Computed values

At the r²SCAN level, Ca4GeP4 (P42/nmc) shows a root mean square atomic displacement (Ca, ∥ c, 298 K) of 0.110 Å, a √⟨u_⊥c²⟩ of Ca at 298 K of 0.098 Å, a root mean square atomic displacement (Ge, ∥ c, 298 K) of 0.081 Å, a √⟨u_⊥c²⟩ of Ge at 298 K of 0.086 Å, a root mean square atomic displacement (P, ∥ c, 298 K) of 0.102 Å and a √⟨u_⊥c²⟩ of P at 298 K of 0.091 Å.
According to r²SCAN, Al3 Cr1 Mg2 S8 (R-3m, no. 166) has a root mean square atomic displacement (Mg, ∥ c, 298 K) of 0.090 Å, a √⟨u_⊥c²⟩ of Mg at 298 K of 0.091 Å, a root mean square atomic displacement (Al, ∥ c, 298 K) of 0.091 Å, a √⟨u_⊥c²⟩ of Al at 298 K of 0.086 Å, a root mean square atomic displacement (Cr, ∥ c, 298 K) of 0.073 Å and a √⟨u_⊥c²⟩ of Cr at 298 K of 0.078 Å.
At the r²SCAN level, lanthanum orthotantalate (P2/c, no. 13) shows a √⟨u_a²⟩ of La at 298 K of 0.066 Å, a square root of the b-axis mean-square displacement of La at 298 K of 0.067 Å, a root mean square atomic displacement (La, ∥ c, 298 K) of 0.065 Å, a √⟨u_a²⟩ of Ta at 298 K of 0.060 Å, a square root of the b-axis mean-square displacement of Ta at 298 K of 0.064 Å and a root mean square atomic displacement (Ta, ∥ c, 298 K) of 0.054 Å.
According to r²SCAN, La5 O12 Y3 (I212121, no. 24) has a √⟨u_a²⟩ of La at 298 K of 0.069 Å, a square root of the b-axis mean-square displacement of La at 298 K of 0.069 Å, a root mean square atomic displacement (La, ∥ c, 298 K) of 0.070 Å, a √⟨u_a²⟩ of Y at 298 K of 0.070 Å, a square root of the b-axis mean-square displacement of Y at 298 K of 0.070 Å and a root mean square atomic displacement (Y, ∥ c, 298 K) of 0.068 Å.
According to r²SCAN, Cu2 O3 Zn1 (Pmmn, no. 59) has a √⟨u_a²⟩ of Cu at 298 K of 0.069 Å, a square root of the b-axis mean-square displacement of Cu at 298 K of 0.082 Å, a root mean square atomic displacement (Cu, ∥ c, 298 K) of 0.104 Å, a √⟨u_a²⟩ of Zn at 298 K of 0.078 Å, a square root of the b-axis mean-square displacement of Zn at 298 K of 0.103 Å and a root mean square atomic displacement (Zn, ∥ c, 298 K) of 0.101 Å.
According to r²SCAN, SD-Li2PO2N has a √⟨u_a²⟩ of Li at 298 K of 0.099 Å, a square root of the b-axis mean-square displacement of Li at 298 K of 0.097 Å, a root mean square atomic displacement (Li, ∥ c, 298 K) of 0.108 Å, a √⟨u_a²⟩ of P at 298 K of 0.065 Å, a square root of the b-axis mean-square displacement of P at 298 K of 0.060 Å and a root mean square atomic displacement (P, ∥ c, 298 K) of 0.056 Å.
According to r²SCAN, NiAs-type magnesium selenide has a root mean square atomic displacement (Mg, ∥ c, 298 K) of 0.095 Å, a √⟨u_⊥c²⟩ of Mg at 298 K of 0.109 Å, a root mean square atomic displacement (Se, ∥ c, 298 K) of 0.088 Å and a √⟨u_⊥c²⟩ of Se at 298 K of 0.084 Å.
At the r²SCAN level, La2 S5 Th1 (Pnma, no. 62) shows a √⟨u_a²⟩ of S at 298 K of 0.094 Å, a square root of the b-axis mean-square displacement of S at 298 K of 0.090 Å and a root mean square atomic displacement (S, ∥ c, 298 K) of 0.090 Å.
According to r2SCAN+rVV10, Cu2 Ge1 Hg1 Se3 Te1 (Cm, no. 8) has a √⟨u_a²⟩ of Cu at 298 K of 0.137 Å, a square root of the b-axis mean-square displacement of Cu at 298 K of 0.138 Å, a root mean square atomic displacement (Cu, ∥ c, 298 K) of 0.144 Å, a √⟨u_a²⟩ of Hg at 298 K of 0.147 Å, a square root of the b-axis mean-square displacement of Hg at 298 K of 0.169 Å and a root mean square atomic displacement (Hg, ∥ c, 298 K) of 0.150 Å.
At the r2SCAN+rVV10 level, Hg2 I1 O1 (C2/c, no. 15) shows a √⟨u_a²⟩ of I at 298 K of 0.144 Å, a square root of the b-axis mean-square displacement of I at 298 K of 0.168 Å and a root mean square atomic displacement (I, ∥ c, 298 K) of 0.176 Å.
At the r²SCAN level, RuP (Pnma) shows a √⟨u_a²⟩ of Ru at 298 K of 0.057 Å, a square root of the b-axis mean-square displacement of Ru at 298 K of 0.101 Å, a root mean square atomic displacement (Ru, ∥ c, 298 K) of 0.067 Å, a √⟨u_a²⟩ of P at 298 K of 0.069 Å, a square root of the b-axis mean-square displacement of P at 298 K of 0.066 Å and a root mean square atomic displacement (P, ∥ c, 298 K) of 0.068 Å.
According to r2SCAN+rVV10, La2 Se5 Zr1 (Pnma, no. 62) has a √⟨u_a²⟩ of La at 298 K of 0.097 Å, a square root of the b-axis mean-square displacement of La at 298 K of 0.078 Å, a root mean square atomic displacement (La, ∥ c, 298 K) of 0.091 Å, a √⟨u_a²⟩ of Zr at 298 K of 0.085 Å, a square root of the b-axis mean-square displacement of Zr at 298 K of 0.085 Å and a root mean square atomic displacement (Zr, ∥ c, 298 K) of 0.079 Å.
At the r2SCAN+U level, F4 Mn1 Zn1 (P21/c, no. 14) shows a √⟨u_a²⟩ of F at 298 K of 0.116 Å, a square root of the b-axis mean-square displacement of F at 298 K of 0.122 Å and a root mean square atomic displacement (F, ∥ c, 298 K) of 0.116 Å.
According to r2SCAN+rVV10, Be2 Mg1 Te3 (Cc, no. 9) has a √⟨u_a²⟩ of Te at 298 K of 0.098 Å, a square root of the b-axis mean-square displacement of Te at 298 K of 0.096 Å and a root mean square atomic displacement (Te, ∥ c, 298 K) of 0.099 Å.
At the r²SCAN level, CaMg2WN4 (Pmn21) shows a √⟨u_a²⟩ of W at 298 K of 0.056 Å, a square root of the b-axis mean-square displacement of W at 298 K of 0.060 Å, a root mean square atomic displacement (W, ∥ c, 298 K) of 0.063 Å, a √⟨u_a²⟩ of N at 298 K of 0.077 Å, a square root of the b-axis mean-square displacement of N at 298 K of 0.081 Å and a root mean square atomic displacement (N, ∥ c, 298 K) of 0.086 Å.
According to r2SCAN+U, barium nickel tantalate (P-3m1, no. 164) has a root mean square atomic displacement (Ba, ∥ c, 298 K) of 0.075 Å, a √⟨u_⊥c²⟩ of Ba at 298 K of 0.075 Å, a root mean square atomic displacement (Ni, ∥ c, 298 K) of 0.067 Å, a √⟨u_⊥c²⟩ of Ni at 298 K of 0.066 Å, a root mean square atomic displacement (Ta, ∥ c, 298 K) of 0.051 Å and a √⟨u_⊥c²⟩ of Ta at 298 K of 0.054 Å.